With r²SCAN, we obtain for RuSbO4 (No. 109) a sizes of spin moments (with spin-orbit coupling, Ru) of 0.56 μB.
Calculations on platinum vanadium selenide (PtV2Se6) (No. 12) with r2SCAN+rVV10 yield a sizes of spin moments (with spin-orbit coupling, V) of 1.31 μB.
Calculations on cesium gold uranium sulfide (CsAuUS3) (No. 63) with r2SCAN+rVV10 yield a sizes of spin moments (with spin-orbit coupling, U) of 1.82 μB and a net spin moment (with spin-orbit coupling) of 1.91 μB per formula unit.
Calculations on gadolinium americium sulfide (Gd3AmS6) (No. 11) with r²SCAN yield a sizes of spin moments (with spin-orbit coupling, Gd) of 6.93 μB, a sizes of spin moments (with spin-orbit coupling, Am) of 5.73 μB and a net spin moment (with spin-orbit coupling) of 5.84 μB per formula unit.
With r2SCAN+U, we obtain for ZnCoTe3O8 (No. 5) a sizes of spin moments (with spin-orbit coupling, Co) of 2.58 μB.
With r²SCAN, we obtain for BaHg2TcF8 (P-1) a sizes of spin moments (with spin-orbit coupling, Tc) of 1.70 μB.
With r2SCAN+rVV10, we obtain for cesium protactinium sulfide (Cs2PaS3) (No. 12) a sizes of spin moments (with spin-orbit coupling, Pa) of 0.86 μB.
With r2SCAN+rVV10, we obtain for potassium sodium uranium sulfide (K3NaU2S6) (No. 12) a sizes of spin moments (with spin-orbit coupling, U) of 1.80 μB and a net spin moment (with spin-orbit coupling) of 3.76 μB per formula unit.
With r2SCAN+rVV10, we obtain for thallium cerium mercury selenide (TlCeHgSe3) (No. 63) a sizes of spin moments (with spin-orbit coupling, Ce) of 1.01 μB.
Calculations on CeAgPb (P63mc) with r²SCAN yield a sizes of spin moments (with spin-orbit coupling, Ce) of 1.07 μB.
With r²SCAN, we obtain for MnAuZn2 intermetallic (No. 225) a sizes of spin moments (with spin-orbit coupling, Mn) of 4.03 μB and a net spin moment (with spin-orbit coupling) of 4.11 μB per formula unit.
Calculations on sodium platinum rhodium oxide (Na4Pt3RhO8) (No. 12) with r²SCAN yield a sizes of spin moments (with spin-orbit coupling, Rh) of 0.37 μB.
Calculations on Li4Pa3HfSe8 (R-3m) with r²SCAN yield a sizes of spin moments (with spin-orbit coupling, Pa) of 1.21 μB and a sizes of spin moments (with spin-orbit coupling, Hf) of 0.35 μB.
Calculations on ytterbium zinc oxide (YbZn3O4) (No. 65) with r²SCAN yield a sizes of spin moments (with spin-orbit coupling, Yb) of 0.22 μB and a net spin moment (with spin-orbit coupling) of 0.23 μB per formula unit.